1. CsPbTlCl6 in P312: DFT (r2SCAN) cell volume 343.0 Å³, number of atoms in the cell 9
2. olivine-type NaHoGeO4: DFT (r2SCAN) cell volume 382.2 Å³, number of atoms in the cell 28, volume per atom 13.65 Å³
3. α-Ni2P2O7: r2SCAN+U cell volume (44 atoms) 473.4 Å³
4. BaZnSeTe in R3m: MACE-MPA-0 (machine-learned potential) cell volume (hexagonal axes, Z = 3) 369.0 Å³, volume per atom 30.75 Å³
5. KCu2P2S6 in C2/m: r2SCAN+rVV10 cell volume (22 atoms) 518.5 Å³
6. ScTaBi2Cl2 in P2/m: r2SCAN+D3(BJ) cell volume 151.1 Å³, number of formula units Z 1
7. C12H14Cl2N2 in Pnnm: r2SCAN+rVV10 cell volume 590.4 Å³, number of formula units Z 2, volume per atom 9.840 Å³
8. Ti4MoPt in P4/mmm: MACE-MPA-0 (machine-learned potential) cell volume (6 atoms) 96.62 Å³
9. MoCo3 in Pm-3m: DFT (PBEsol) cell volume (4 atoms) 44.45 Å³
10. MnBiS3 in C2/m: rev-vdW-DF2 cell volume (20 atoms) 432.9 Å³
11. Ga5PAs4 in R3m: PET-MAD-S 1.6 (machine-learned potential) cell volume (hexagonal axes) 668.3 Å³, number of formula units Z 3
12. rock-salt HfC in Fm-3m: DFT (LDA) cell volume (8 atoms) 95.99 Å³
13. FeIr2Pt in I-4m2: PET-OMat-S (machine-learned potential) cell volume 110.5 Å³, number of formula units Z 2, volume per atom 13.81 Å³
14. BaTeO2(SO4) in P21/c: r2SCAN+rVV10 cell volume 1116 Å³, number of atoms in the cell 72
15. Ti8Al4CN3 in P-3m1: CHGNet 0.3.0 (machine-learned potential) cell volume 215.3 Å³, number of atoms in the cell 16
16. CoNi in R-3m: PET-OMat-S (machine-learned potential) cell volume (hexagonal axes, 6 atoms) 64.73 Å³
17. WMo in Cmme: DFT (PBEsol) cell volume 123.9 Å³, number of atoms in the cell 8
18. WAl in P4/mmm: SevenNet-0 (machine-learned potential) cell volume (2 atoms) 30.98 Å³
19. Li3TlNb8O22 in P1: r2SCANh cell volume 415.5 Å³, number of formula units Z 1
20. NiAu2Zn in I-4m2: DFT (r2SCAN) cell volume 117.9 Å³, number of formula units Z 2
21. P2BrCl7 in Cm: r2SCAN+D4 cell volume (20 atoms) 609.2 Å³, volume per atom 30.46 Å³
22. Ag2ZnGeTe4 in I-42m: BEEF-vdW cell volume (Z = 2) 520.2 Å³
23. La3HgO2 in Immm: DFT (r2SCAN) cell volume 280.2 Å³, number of atoms in the cell 12
24. Nd3ON2 in P-3m1: DFT (r2SCAN) cell volume (6 atoms) 100.3 Å³
25. BaAg2HfSe2S2 in C2: PET-OMat-S+D3(BJ) (machine-learned potential) cell volume 413.8 Å³, number of atoms in the cell 16, volume per atom 25.87 Å³
26. Hf5Nb7TeS5 in P4mm: DFT (r2SCAN) cell volume (18 atoms) 336.6 Å³
27. SiGe in P63/mmc: DFT (r2SCAN) cell volume 71.11 Å³, number of atoms in the cell 4
28. Fe4IrAl5 in P4/mmm: DFT (PBEsol) cell volume (Z = 1) 118.9 Å³
29. MgCuZn in Pm: HISS cell volume (Z = 2) 91.93 Å³
30. Hf2SiPTe2 in P-4m2: r2SCAN+D3(BJ) cell volume 132.2 Å³, number of atoms in the cell 6
31. Ga6P2AsSb3 in Pmm2: DFT (PBEsol) cell volume (Z = 1) 294.3 Å³, volume per atom 24.53 Å³
32. Cu3N in Pm-3m: MS-B86bl cell volume (4 atoms) 54.93 Å³